## orthorhombic PbSnCl4 [Pmn2_1]
PET-OMat-S (machine-learned potential) results
conventional cell volume: 346.1 Å³
number of atoms in the cell: 12
volume per atom: 28.85 Å³

## tetragonal ZrRhIrGa [I-4m2]
r2SCAN results
conventional cell volume (Z = 2): 125.3 Å³
volume per atom: 15.66 Å³

## orthorhombic YNbCo2Ge2Si2 [Immm]
r2SCAN results
unit cell volume: 491.5 Å³
number of formula units Z: 4

## trigonal TiPt2Se6 [P-3m1]
rev-vdW-DF2 results
cell volume (Z = 1): 196.2 Å³